Simulation summary

monoclinic Al6GaInP8 (Cm) | GGA-PBEsol | unit-cell volume 671.4 Å³ | number of formula units Z 2
orthorhombic SnPtMg2Sr (Fmm2) | HSE03 | unit cell volume (20 atoms) 499.3 Å³
orthorhombic CSi3 (Pmma) | r²SCAN | volume of the unit cell (Z = 2) 123.3 Å³
BiRhO3 (Cmcm) | r²SCAN | unit cell volume 243.6 Å³ | number of formula units Z 4 | volume per atom 12.18 Å³
Cs4RbKBi2 (P-6) | MACE-MPA-0 (machine-learned potential) | cell volume 1359 Å³ | number of atoms in the cell 24 | volume per atom 56.64 Å³
Hf2PdH2 (I4/mmm) | GGA-PBE | cell volume 126.1 Å³ | number of formula units Z 2
monoclinic GaCsSe3 (Cc) | HSE | volume of the conventional unit cell 707.0 Å³ | number of atoms in the cell 20
trigonal TlAs3O8 (P-3) | r²SCAN | cell volume (12 atoms) 175.8 Å³
tetragonal Ni6CoZr (P4/mmm) | r²SCAN | unit-cell volume (8 atoms) 94.27 Å³ | volume per atom 11.78 Å³
monoclinic Hf2Sc4Si6O19N2 (C2/m) | r²SCAN | volume of the conventional unit cell 759.7 Å³ | number of formula units Z 2
monoclinic MnCu2F8 (P21/c) | PBE+U | cell volume V 268.0 Å³ | number of formula units Z 2
tetragonal GaIn2BAs4 (I-4) | PET-OMat-S (machine-learned potential) | conventional cell volume (16 atoms) 372.9 Å³